First-principles data

formula & symmetry & functional & unit cell volume [Å³] & number of formula units Z \\
\hline
Bi$_{4}$Sb$_{3}$S & #6 & r²SCAN+rVV10 & 250.8 & 1 \\